First-principles data

tetragonal In2CrF4 (I4/mmm, no. 139) by r2SCAN+rVV10 => magnetic moment per formula unit 3.68 μB
hexagonal W2OsN (P6_3/mmc, no. 194) by r²SCAN => magnetic moment per formula unit 0.00 μB
rhombohedral Hf2MnRu3 (R-3m, no. 166) by r²SCAN (remark: another spin order may be lower) => magnetic moment per formula unit 1.96 μB
trigonal NiInPuO6 (P-31c, no. 163) by r2SCAN+U => magnetic moment per formula unit 0.00 μB